DFT results

When FeCo6Zn (P-6m2) is calculated with r2SCAN, the ρ × λ (worst axis) is 10.8 ×10⁻¹⁶ Ω m² and the degree of spin polarization of the current is 73 %.
We ran r²SCAN with HSE06 band edges on a vacancy on the Sr sublattice in BaSr2GaO4F (I4/mcm) (remark: further charges may be stable) and found that its emission bandwidth at 300 K for electron capture by a center of charge -1 is 0.70 eV.
We ran r²SCAN with spin–orbit coupling on Cu4CdZnSn2S8 (P-42m) (remark: The undoped crystal's own electrons and holes change the coefficient by 10 μV/K or more up to 10¹⁹ per cm³ at 600 K and up to 10²⁰ at 900 K, and the second set's often at heavier doping and lower temperature too. Those values, of which some even have their sign reversed, hang on the gap, and on giving electrons and holes the same relaxation time. r2SCAN usually makes a gap too narrow. HSE06 gives these bands a gap of 1.13 eV) and found that its undoped conductivity σ divided by scattering time τ at 300 K is 0.0051 ×10¹⁸ per Ω m s, its undoped conductivity σ divided by scattering time τ at 600 K is 0.25 ×10¹⁸ per Ω m s and its undoped conductivity σ divided by scattering time τ at 900 K is 1.1 ×10¹⁸ per Ω m s.
When CsCoAsCl6 (C2) is calculated with HSE06, the theoretical VBM–CBM gap is 3.7 eV.
We ran r2SCAN on Sr2Pt4InSb3 (P-4m2) and found that its intraband plasma frequency is 4.55 eV, its RMS Fermi velocity is 6.04 ×10⁵ m/s, its ρλ is 15.1 ×10⁻¹⁶ Ω m², its minimum plasma frequency is 3.62 eV, its ħω_p (max) is 4.95 eV and its ρλ product along the best axis is 12.7 ×10⁻¹⁶ Ω m².
When LaMn10Si2 (C2) is calculated with r2SCAN, the stiffness matrix element C44 is 49.1 GPa, the stiffness matrix element C55 is 83.2 GPa, the stiffness matrix element C66 is 58.4 GPa, the stiffness matrix element C15 is -0.7 GPa, the stiffness matrix element C25 is -2.1 GPa and the stiffness matrix element C35 is -0.9 GPa.
When V2MnNi (Fm-3m) is calculated with r2SCAN, the largest atom-resolved magnetic moment is 1.75 Bohr magnetons, the μ_0M_s is 0.60 T, the magnitude of the spin polarization at the Fermi level is 50 % and the E(lowest non-FM order) − E(FM) is -58 meV per magnetic atom.
When CeTbAgS4 (Imma) is calculated with r²SCAN+rVV10 shifted to the HSE06 gap (remark: 4f levels left out), the theoretical absorption onset relative to the band gap is 0.19 eV, the E_onset (direct absorption, α = 10/μm) is 2.35 eV, the linear absorption coefficient (direct transitions, 589 nm) is 0.40 per μm and the ideal solar cell efficiency for a 0.5 μm thick absorber with direct absorption only is 18.0 %.